Cd4Se2STe (Pm) / DFT (PBEsol) (remark: without LO-TO splitting) / highest optical phonon frequency at Γ 258 1/cm
KCo(HCO2)3 (P6322, hexagonal) / r2SCAN+U (remark: without LO-TO splitting) / highest optical phonon frequency at Γ 3034 1/cm
Ti4CoPd (Cmmm, orthorhombic) / DFT (PBEsol) (remark: without LO-TO splitting) / highest optical phonon frequency at Γ 323 1/cm
TaNbCN (Pmm2, orthorhombic) / DFT (PBEsol) (remark: without LO-TO splitting) / highest optical phonon frequency at Γ 633 1/cm
double perovskite Ba2ScNbO6, at p = 8 GPa / DFT (PBEsol) (remark: without LO-TO splitting) / highest optical phonon frequency at Γ 845 1/cm
BaZnSi2N4 (I-4, tetragonal) / DFT (PBEsol) (remark: without LO-TO splitting) / highest optical phonon frequency at Γ 897 1/cm
Li2MgZnN2 (R3m, rhombohedral), sheared by +1.5% between the [11-20] and [1-100] axes / r2SCAN+D4 (remark: without LO-TO splitting) / highest optical phonon frequency at Γ 573 1/cm
Rb2AgBi (Cmcm) / DFT (PBEsol) (remark: without LO-TO splitting) / highest optical phonon frequency at Γ 168 1/cm
NbMoSi4 (C2/m, monoclinic), at p = 6 GPa / r2SCAN meta-GGA (remark: without LO-TO splitting) / highest optical phonon frequency at Γ 411 1/cm
FeInVF6 (C2, monoclinic) / r2SCAN+U (remark: has imaginary modes; without LO-TO splitting) / highest optical phonon frequency at Γ 502 1/cm
A15 Ta3Pt / HSE06 hybrid DFT (remark: without LO-TO splitting) / highest optical phonon frequency at Γ 273 1/cm
Zr2TaAuN (P4/mmm, tetragonal) / DFT (PBEsol) (remark: without LO-TO splitting) / highest optical phonon frequency at Γ 688 1/cm